First-principles data

With r2SCAN meta-GGA, we obtain for Fe1 P2 Rh1 Sr1 (I$\bar{4}$m2, tetragonal) a volume of the unit cell (10 atoms) of 181.3 Å³.

Calculations on Cd7 Se6 Te1 (R3m, rhombohedral) with MACE-MPA-0 (machine-learned potential) yield a volume of the unit cell (hexagonal axes) of 1310 Å³, a number of atoms in the cell of 42 and a volume per atom of 31.19 Å³.

Calculations on zinc telluride (P6$_4$22, hexagonal) with rSCAN yield a volume of the unit cell (6 atoms) of 155.7 Å³ and a volume per atom of 25.95 Å³.

With SCAN+rVV10, we obtain for Ag4Mg5Tl (P4/mmm) a volume of the unit cell of 184.4 Å³, a number of atoms in the cell of 10 and a volume per atom of 18.44 Å³.